Calculated properties

Ru2FeSi (space group Fm-3m, #225) by PBE → volume of the unit cell (Z = 4) 205.5 Å³, volume per atom 12.84 Å³
D019 MoCo3 (space group P63/mmc, #194) by r2SCAN → volume of the unit cell (8 atoms) 92.24 Å³, volume per atom 11.53 Å³
Mg2PdAl (space group F-43m) by vdW-DF → volume of the unit cell (16 atoms) 282.7 Å³
SrMg2Sn2 (space group I4/mmm) by MACE-MPA-0 (machine-learned potential) → volume of the unit cell 281.7 Å³, number of atoms in the cell 10, volume per atom 28.17 Å³
W2SSe3 (space group P3m1) by PBE+D3(BJ) → volume of the unit cell 115.3 Å³, number of formula units Z 1
FeGa2 (space group Pmmm, #47) by PET-OMat-S (machine-learned potential) → volume of the unit cell (3 atoms) 46.76 Å³
Chevrel-phase YbMo6S8 by r2SCAN → volume of the unit cell (hexagonal axes) 825.8 Å³, number of formula units Z 3, volume per atom 18.35 Å³
Cs2PbF2I4 (space group I4/mmm, #139) by PBEsol+D3 → volume of the unit cell 682.3 Å³, number of formula units Z 2
Zn4S3O (space group Pm-3m, #221) by PET-OMAD-S (machine-learned potential) → volume of the unit cell (8 atoms) 115.2 Å³
BeAg2SnTe3S (space group P1, #1) by BEEF-vdW → volume of the unit cell 233.4 Å³, number of formula units Z 1
copper pyroarsenate (space group C2/m, #12) by r2SCAN → volume of the unit cell 271.7 Å³, number of formula units Z 2, volume per atom 12.35 Å³
W4Mn5Cr3Ge2Si2 (space group Fmm2) by PBEsol → volume of the unit cell 791.5 Å³, number of atoms in the cell 64